DFT results

According to HSE06 with spin–orbit coupling, tetragonal BaPdTe (I4_1md) has a S (undoped, τ ∝ 1/DOS, 600 K) of 805 uV/K and a S (undoped, τ ∝ 1/DOS, 900 K) of 514 uV/K.
According to HSE06 with spin–orbit coupling, monoclinic AgGa5Te8 (C2) has a S (undoped, τ ∝ 1/DOS, 300 K) of -787 uV/K, a S (undoped, τ ∝ 1/DOS, 600 K) of -455 uV/K and a S (undoped, τ ∝ 1/DOS, 900 K) of -320 uV/K.
At the HSE06 with spin–orbit coupling level, rhombohedral antimony(III) sulfide (Sb2S3) (R-3m) shows a S (undoped, τ ∝ 1/DOS, 600 K) of -511 uV/K and a S (undoped, τ ∝ 1/DOS, 900 K) of -378 uV/K.